Computed values

Compound	Space group	System	Functional	Remark	Result
triclinic Mg<sub>2</sub>MnTaO<sub>6</sub>	P1	-	r2SCAN+U	-	conduction-band effective mass 1.40 m_e
orthorhombic LaBS<sub>3</sub>	Pna2<sub>1</sub>	holes	r2SCAN+SOC	-	300 K Seebeck coefficient when doped to 1e+18 carriers per cubic centimeter 730 uV/K; 300 K Seebeck coefficient when doped to 1e+19 carriers per cubic centimeter 532 uV/K; 300 K Seebeck coefficient when doped to 1e+20 carriers per cubic centimeter 336 uV/K; 300 K Seebeck coefficient when doped to 1e+21 carriers per cubic centimeter 150 uV/K
zinc-blende ZnSe	-	In<sub>i</sub> diffusion, 3+ charge state	RPA+ on HSE06's orbitals	this method missed its lab check	migration energy barrier for 3D percolation 1.78 eV
gehlenite (dicalcium aluminosilicate)	-	-	r2SCAN	-	elastic stiffness constant C<sub>11</sub> 220 GPa; elastic stiffness constant C<sub>12</sub> 92.4 GPa; elastic stiffness constant C<sub>13</sub> 58.9 GPa; elastic stiffness constant C<sub>33</sub> 172 GPa; elastic stiffness constant C<sub>44</sub> 43.0 GPa; elastic stiffness constant C<sub>66</sub> 83.6 GPa
tetragonal Ti<sub>3</sub>InGa<sub>2</sub>	P4/mmm	-	r2SCAN	-	bare plasma frequency ω<sub>pl</sub> 4.23 eV; r.m.s. Fermi speed 4.37 ×10⁵ m/s; electrical resistivity times electron MFP 12.5 ×10⁻¹⁶ Ω m²; minimum plasma energy ħω_p 2.44 eV; ħω_p (max) 4.89 eV; product of resistivity and electron mean free path along the most favourable axis 9.25 ×10⁻¹⁶ Ω m²
orthorhombic Na<sub>5</sub>MnZr<sub>2</sub>F<sub>15</sub>	Cmcm	-	r2SCAN+U	-	3d orbital population per Mn atom (occupied states) 5.1; centre of gravity of the occupied Mn 3d states with respect to the top of the valence band -1.77 eV; 4d orbital population per Zr atom (occupied states) 1.5; centre of gravity of the occupied Zr 4d states with respect to the top of the valence band -5.55 eV; 2p orbital population per F atom (occupied states) 5.7; centre of gravity of the occupied F 2p states with respect to the top of the valence band -4.34 eV
C24H20N2O6	P-1	-	r2SCAN+rVV10	-	dE_g/dP -33.4 meV/GPa; calculated change in band gap per unit volumetric strain 0.42 eV; calculated V(∂E<sub>g</sub>^dir/∂V) 0.42 eV; modulus of hydrostatic compression 12.5 GPa
orthorhombic FeAl<sub>6</sub> (100) on a tetragonal Ba<sub>2</sub>ZrO<sub>4</sub> (001) substrate	-	-	r2SCAN+rVV10	this method failed a lab check: work of separation	work of separation 1.21 J/m^2
monoclinic Ca<sub>4</sub>NiGa	C2/c	-	r2SCAN	-	volume per atom 29.1 Å^3/atom
rhombohedral AlZrMoS<sub>5</sub>	R-3m	-	r2SCAN+rVV10	-	magnitude of the spin polarisation P at the Fermi energy 61 %
orthorhombic Sr<sub>3</sub>SiO	Imma	holes	HSE06+SOC	-	largest ratio of power factor to scattering time at 300 K 7.4 ×10¹⁰ W/(m K² s); largest ratio of power factor to scattering time at 600 K 21 ×10¹⁰ W/(m K² s); largest ratio of power factor to scattering time at 900 K 35 ×10¹⁰ W/(m K² s)
trigonal LuSc<sub>2</sub>N<sub>3</sub>	P-3m1	-	r2SCAN	-	calculated bandgap 0.22 eV
triclinic Na<sub>2</sub>AgPdBr<sub>6</sub>	P1	-	r2SCAN+rVV10	-	palladium site moment 0.59 μ_B
tetragonal Y<sub>2</sub>Ge<sub>2</sub>O<sub>7</sub> (100) on a monoclinic Y<sub>2</sub>SiO<sub>5</sub> (10-1) substrate	-	-	r2SCAN+rVV10 with HSE06 band edges	-	valence band discontinuity ΔE<sub>v</sub> (positive if higher in Y<sub>2</sub>Ge<sub>2</sub>O<sub>7</sub>) -0.87 eV; conduction band discontinuity ΔE<sub>c</sub> (positive if higher in Y<sub>2</sub>Ge<sub>2</sub>O<sub>7</sub>) -1.60 eV
orthorhombic SrV<sub>10</sub>O<sub>15</sub>	Cmce	-	r2SCAN+U	without LO-TO splitting	top zone-centre optical mode 661 cm^-1
SrMo2O4(PO4)2	P21/c	-	r2SCAN	-	compression modulus 66 GPa